Formula	Symmetry	Case	Theory	Result	measured
monoclinic ordered Al₀.₅In₀.₅P	Cm, #8	-	PET-OMAD-S (machine-learned potential)	mean linear thermal expansion coefficient at 300 K 2.927 10⁻⁶/K; mean Grüneisen parameter at 300 K 0.408; heat capacity at constant pressure at 300 K 43.54 J/(mol K); entropy at 298.15 K 54.72 J/(mol K)	-
Ta2WMoP4	P-6m2	-	PBEsol+DMFT	electronic heat capacity coefficient γ 8.808 mJ/(mol K²)	-
monoclinic KNO₂	Cm, #8	temperature: 300	self-consistent phonons (a learned potential corrected by r2SCAN, on DFT's structure as the potential relaxed it when warm)	vibrational free energy at 300 K by SCPH in a potential corrected to r2SCAN 22.8 meV per atom; vibrational entropy at 300 K by SCPH in a potential corrected to r2SCAN 114.4 J/(mol K); temperature from which it is stable by SCPH in a potential corrected to r2SCAN 0.0 K; anharmonicity σ, without zero-point motion, at 300 K by SCPH in a potential corrected to r2SCAN 0.52	KNO2 (orthorhombic): standard entropy = 152.09 J/(mol K) (298.15 K)
monoclinic C₆H₆N₂O₈U	Pc, #7	-	r2SCAN+rVV10	vibrational entropy (50 K) 34 J/(mol K); vibrational entropy (100 K) 97 J/(mol K); vibrational entropy (200 K) 214 J/(mol K); vibrational entropy (298 K) 310 J/(mol K); vibrational entropy (600 K) 547 J/(mol K); vibrational entropy (1000 K) 775 J/(mol K)	-
cubic CoPtSi	F4̄3m, #216	-	PBEsol+DMFT	electronic heat capacity coefficient γ 4.308 mJ/(mol K²)	-
cubic AgSbO₃	F4̄3m, #216	-	r2SCAN, harmonic	ratio of the lowest phonon gap's upper edge to its lower (1 if there is no gap) by r2SCAN 1.24; zero-point energy by r2SCAN 61.5 meV per atom; vibrational entropy at 298 K by r2SCAN 124.0 J/(mol K)	-
tetragonal Hf₂AgAu₃	P4mm, #99	-	r2SCAN meta-GGA	energy above hull 42 meV/atom; cohesive energy 4.77 eV/atom; states at Fermi level 0.29 per eV per atom; unenhanced Sommerfeld coefficient 4.08 mJ/(mol K²); density 15.91 g/cm³; formation energy with spin-orbit coupling -0.487 eV/atom	-
NaCl-type MgTe	-	-	PET-OMAD-S (machine-learned potential)	mean linear thermal expansion coefficient at 300 K 14.18 10⁻⁶/K; mean Grüneisen parameter at 300 K 1.399; heat capacity at constant pressure at 300 K 48.94 J/(mol K); entropy at 298.15 K 80.68 J/(mol K)	MgTe (hexagonal, P63mc): standard entropy = 74.5 J/(mol K) (298 K)